Calculated properties

According to r2SCAN, CsCdPO₄ (cesium cadmium phosphate) (P-3) has a cell volume V of 256.2 Å³ and a number of atoms in the cell of 14.
At the r2SCAN level, Ni₉Ge (P4/mmm) shows a cell volume V of 108.6 Å³, a number of atoms in the cell of 10 and a volume per atom of 10.86 Å³.
At the r²SCAN+rVV10 level, VMoNi14 (Imm2) shows a cell volume V (32 atoms) of 342.8 Å³.
According to AM05, ScMgAu2 (P4/mmm) has a cell volume V (Z = 1) of 73.19 Å³.
According to rVV10, CSe₂ (carbon diselenide) (P-3m1) has a cell volume V of 52.54 Å³, a number of formula units Z of 1 and a volume per atom of 17.51 Å³.
At the r²SCANh level, HfSnNb2(PO4)6 (R3) shows a cell volume V (hexagonal axes) of 1475 Å³ and a number of atoms in the cell of 102.
According to HSE06, NbB4 (P63/mmc) has a cell volume V (Z = 2) of 86.79 Å³.
At the r2SCAN level, chalcopyrite copper gallium diselenide shows a cell volume V of 348.8 Å³ and a number of formula units Z of 4.
At the PBEsol level, Pb₂SnSeTe₂ (P-3m1) shows a cell volume V (6 atoms) of 185.6 Å³ and a volume per atom of 30.93 Å³.
According to r2SCAN, Al₂Hg₂S₅ (C2) has a cell volume V of 421.9 Å³, a number of formula units Z of 2 and a volume per atom of 23.44 Å³.
At the PBEsol level, Ta2WNbMo2C3N3 (Cm) shows a cell volume V of 246.8 Å³, a number of atoms in the cell of 24 and a volume per atom of 10.28 Å³.
At the r²SCAN+rVV10 level, KGeCl₃ (potassium germanium chloride) (R-3) shows a cell volume V (hexagonal axes) of 896.1 Å³ and a number of atoms in the cell of 30.
According to r²SCAN+rVV10, CaLaRu4Be4 (P4/mmm) has a cell volume V (10 atoms) of 158.1 Å³.
At the PET-MAD-S 1.6 (machine-learned potential) level, Cd4Hg2Se2TeS3 (C2) shows a cell volume V of 679.0 Å³, a number of formula units Z of 2 and a volume per atom of 28.29 Å³.
According to r²SCAN+D3(BJ), Sn₇GeAs₈Se₈ (P2) has a cell volume V of 692.5 Å³ and a number of atoms in the cell of 24.
At the PBEsol level, PtLaGe₂As (I4mm) shows a cell volume V (Z = 2) of 200.4 Å³.